Simulation summary

Ge-Se-Te glass (28 at.% Se and 28 at.% Te, balance Ge) was studied in r2SCAN with HSE06's shift (remark: a learned potential made the glass; this method failed a lab check: Tauc gap, between like materials), where its computed Tauc bandgap Eg equals 0.577 eV. Within r2SCAN+SOC, CrNi2 (C2/m) is found to have a magnetocrystalline anisotropy K of 0.21 MJ/m³, a MAE of 0.045 meV per magnetic atom and a spin magnetization of 0.14 T.